First-principles data

When RbPuBr6 (space group C2/m) is calculated with r2SCAN+rVV10, the cell volume is 564.5 Å³ and the number of atoms in the cell is 16.
We ran LAK on SnSi2 (space group P-3m1) and found that its conventional cell volume (Z = 2) is 150.5 Å³.